Calculations on Pb2SnTiS6 (lead tin titanium sulfide) in No. 38 with MACE-MPA-0 (machine-learned potential) yield a unit cell volume of 611.5 Å³, a number of atoms in the cell of 20 and a volume per atom of 30.57 Å³.
With GGA-PBEsol, we obtain for Au3Ag6In2 intermetallic in No. 12 a unit cell volume of 384.7 Å³ and a number of formula units Z of 2.
Calculations on InO(NO3) in P2/c with r2SCAN+rVV10 yield a unit cell volume of 149.6 Å³ and a number of atoms in the cell of 12.
With AM05, we obtain for Ti3PtO (titanium platinum oxide) in No. 221 (remark: doubtful) a unit cell volume (5 atoms) of 66.13 Å³ and a volume per atom of 13.23 Å³.
Calculations on Ti2GeSi3 in Pmm2 with r²SCAN yield a unit cell volume of 86.74 Å³ and a number of atoms in the cell of 6.
Calculations on Ni2V4O13 (nickel vanadium oxide) in No. 12 with r2SCAN+U yield a unit cell volume (38 atoms) of 524.8 Å³.
Calculations on Cs2SnBr6 in Fm-3m with WC yield a unit cell volume of 1272 Å³ and a number of formula units Z of 4.
With PET-OMat-S (machine-learned potential), we obtain for MgAuSn2 intermetallic in No. 63 a unit cell volume (Z = 4) of 383.4 Å³ and a volume per atom of 23.96 Å³.
Calculations on SrVO2 (strontium vanadium oxide) in No. 166 with GGA-PBEsol (remark: not the ground state) yield a unit cell volume (hexagonal axes, 12 atoms) of 147.8 Å³ and a volume per atom of 12.32 Å³.
With r²SCAN, we obtain for NbPt2Ni in C2/m a unit cell volume of 117.0 Å³ and a number of atoms in the cell of 8.
With r2SCAN+rVV10, we obtain for GeSb2S2Te2 in R3m a unit cell volume (hexagonal axes, 21 atoms) of 565.2 Å³ and a volume per atom of 26.91 Å³.
Calculations on Zr5TiO2 (zirconium titanium oxide) in No. 25 with r²SCAN yield a unit cell volume of 136.3 Å³, a number of formula units Z of 1 and a volume per atom of 17.04 Å³.
With r²SCAN, we obtain for Nb2AuC in R3m a unit cell volume (hexagonal axes, 12 atoms) of 179.5 Å³.
Calculations on MgNi2PdN (magnesium nickel palladium nitride) in No. 123 with r²SCAN yield a unit cell volume (5 atoms) of 58.15 Å³ and a volume per atom of 11.63 Å³.
With r²SCAN, we obtain for Ag3Ga2Te5 (silver gallium telluride) in No. 5 a unit cell volume of 1230 Å³ and a number of atoms in the cell of 40.
Calculations on NaAgTe (sodium silver telluride) in No. 194 with GGA-PBEsol yield a unit cell volume of 153.5 Å³ and a number of formula units Z of 2.
With rev-vdW-DF2, we obtain for NbWTe4 (niobium tungsten telluride) in No. 8 a unit cell volume (12 atoms) of 309.9 Å³.
Calculations on Ga2BAl3As6 in No. 157 with GGA-PBEsol yield a unit cell volume (12 atoms) of 252.8 Å³ and a volume per atom of 21.07 Å³.
Calculations on Sc2HfRh3Ge3 (scandium hafnium rhodium germanide) in No. 38 with r²SCAN yield a unit cell volume of 294.5 Å³ and a number of formula units Z of 2.
With r²SCAN, we obtain for Co2Si3O8 in No. 24 a unit cell volume of 666.1 Å³ and a number of formula units Z of 4.
With r²SCAN, we obtain for Al6O (aluminum oxide) in No. 166 a unit cell volume (hexagonal axes, 42 atoms) of 903.7 Å³.
Calculations on La2IrCuC in P4/mmm with HSE yield a unit cell volume (Z = 1) of 109.1 Å³.
Calculations on TiTa3V2N6 (titanium tantalum vanadium nitride) in No. 155 with BEEF-vdW yield a unit cell volume (hexagonal axes) of 358.5 Å³ and a number of atoms in the cell of 36.
Calculations on Sn2Ge3Se2S3 in No. 8 with PET-OMat-S (machine-learned potential) yield a unit cell volume of 483.6 Å³ and a number of atoms in the cell of 20.
With vdW-DF3-opt2, we obtain for TiNb2S6 (titanium niobium sulfide) in No. 193 a unit cell volume (18 atoms) of 335.0 Å³ and a volume per atom of 18.61 Å³.
Calculations on Lu2Cu2SrPbTe6 in No. 38 with r2SCAN+rVV10 yield a unit cell volume of 677.9 Å³, a number of atoms in the cell of 24 and a volume per atom of 28.25 Å³.
Calculations on C14H14Cu2I2N4 in No. 2 with r2SCAN+rVV10 yield a unit cell volume (36 atoms) of 407.5 Å³.
Calculations on CuAlOSe in No. 160 with LDA yield a unit cell volume (hexagonal axes, Z = 3) of 176.6 Å³.
With GGA-PBEsol, we obtain for BaSr2CaTe4 (barium strontium calcium telluride) in No. 65 a unit cell volume of 579.9 Å³, a number of atoms in the cell of 16 and a volume per atom of 36.24 Å³.
With SevenNet-0 (machine-learned potential), we obtain for Sn2Si2Ge in Cm a unit cell volume of 536.4 Å³ and a number of formula units Z of 4.
Calculations on HfTa4Si3 (hafnium tantalum silicide) in No. 140 with GGA-PBEsol yield a unit cell volume of 508.8 Å³ and a number of formula units Z of 4.
Calculations on Hf2CoNiGe4 (hafnium cobalt nickel germanide) in No. 6 with GGA-PBEsol yield a unit cell volume (8 atoms) of 120.8 Å³.